Simulation summary

Pb2ZrTiO6 (space group P4mm) / r2SCAN (remark: signs depend on the cell's orientation) / Pockels coefficient r51: 28.4 pm/V / Pockels coefficient r13: 7.09 pm/V / Pockels coefficient r33: 3.94 pm/V
rhombohedral ZnInGaO4 (space group #160) / r2SCAN (remark: signs depend on the cell's orientation) / Pockels coefficient r33: -0.64 pm/V / Pockels coefficient r51: 0.42 pm/V / Pockels coefficient r13: -0.08 pm/V / Pockels coefficient r22: 0.04 pm/V
orthorhombic RbAs (space group #19) / r2SCAN and r2SCAN+rVV10 (remark: signs depend on the cell's orientation) / Pockels coefficient r41: 1.16 pm/V / Pockels coefficient r52: 1.03 pm/V / Pockels coefficient r63: 0.22 pm/V
orthorhombic Ag3AsS4 (space group #31) / r2SCAN (remark: signs depend on the cell's orientation) / Pockels coefficient r33: 6.48 pm/V / Pockels coefficient r23: -3.25 pm/V / Pockels coefficient r42: -3.09 pm/V / Pockels coefficient r13: -3.01 pm/V / Pockels coefficient r51: -1.83 pm/V
monoclinic KYGeS4 (space group #4) / r2SCAN and r2SCAN+rVV10 (remark: signs depend on the cell's orientation) / Pockels coefficient r22: -3.70 pm/V / Pockels coefficient r32: 1.19 pm/V / Pockels coefficient r52: -0.75 pm/V / Pockels coefficient r43: 0.63 pm/V / Pockels coefficient r12: 0.51 pm/V / Pockels coefficient r61: 0.33 pm/V
monoclinic Sr2Al2SiO7 (space group #4) / r2SCAN (remark: signs depend on the cell's orientation) / Pockels coefficient r63: -0.10 pm/V / Pockels coefficient r61: 0.09 pm/V
monoclinic CuGaTeS (space group #9) / r2SCAN (remark: signs depend on the cell's orientation) / Pockels coefficient r62: 1.05 pm/V / Pockels coefficient r11: 1.02 pm/V / Pockels coefficient r21: 0.67 pm/V / Pockels coefficient r33: -0.29 pm/V
HgBeS2 (space group Cm) / r2SCAN (remark: signs depend on the cell's orientation) / Pockels coefficient r33: -2.71 pm/V / Pockels coefficient r53: 2.07 pm/V / Pockels coefficient r23: 1.49 pm/V / Pockels coefficient r13: -0.62 pm/V
HgCd2S3 (space group Cc) / r2SCAN and r2SCAN+rVV10 (remark: signs depend on the cell's orientation) / Pockels coefficient r42: -3.65 pm/V / Pockels coefficient r13: -3.53 pm/V / Pockels coefficient r31: -0.46 pm/V / Pockels coefficient r53: 0.15 pm/V
tetragonal PdB2O4 (space group #122) / r2SCAN (remark: signs depend on the cell's orientation) / Pockels coefficient r41: 0.09 pm/V / Pockels coefficient r63: 0.01 pm/V
YAuSe2 (space group Pmn21) / r2SCAN and r2SCAN+rVV10 (remark: signs depend on the cell's orientation) / Pockels coefficient r23: -2.81 pm/V / Pockels coefficient r42: -2.03 pm/V / Pockels coefficient r13: -1.61 pm/V / Pockels coefficient r33: -1.40 pm/V / Pockels coefficient r51: -1.13 pm/V
Cu2ZnSiSeS3 (space group Cm) / r2SCAN (remark: signs depend on the cell's orientation) / Pockels coefficient r31: -0.16 pm/V / Pockels coefficient r62: -0.12 pm/V / Pockels coefficient r11: 0.03 pm/V / Pockels coefficient r21: -0.03 pm/V
tetragonal CuGaGeTe4 (space group #82) / r2SCAN and r2SCAN+rVV10 (remark: signs depend on the cell's orientation) / Pockels coefficient r41: 7.98 pm/V / Pockels coefficient r63: 7.70 pm/V / Pockels coefficient r51: 3.54 pm/V / Pockels coefficient r13: 2.43 pm/V
VCoGe (space group F-43m) / r2SCAN (remark: signs depend on the cell's orientation) / Pockels coefficient r41: -1.76 pm/V
monoclinic ordered Cd0.5Zn0.5Te0.75Se0.25 (space group #5) / r2SCAN and r2SCAN+rVV10 (remark: signs depend on the cell's orientation) / Pockels coefficient r63: -2.46 pm/V / Pockels coefficient r22: -0.14 pm/V
tetragonal Ag2AlBS4 (space group #82) / r2SCAN (remark: signs depend on the cell's orientation) / Pockels coefficient r41: -1.69 pm/V / Pockels coefficient r63: -1.41 pm/V / Pockels coefficient r51: 0.35 pm/V / Pockels coefficient r13: 0.30 pm/V